RPBE run on W-Ga compound W2Ga in P-3m1, no. 164, (01-11)-oriented surface finished: nitrogen adsorption energy calculated with the RPBE functional = -0.96 eV
RPBE run on Ba-In-Al compound Ba3In3Al2 in Cmcm, no. 63, (010)-oriented surface finished: nitrogen adsorption energy calculated with the RPBE functional = 0.10 eV
RPBE run on Ru-Ir compound RuIr4 in I4/m, no. 87, (121)-oriented surface finished: nitrogen adsorption energy calculated with the RPBE functional = -0.17 eV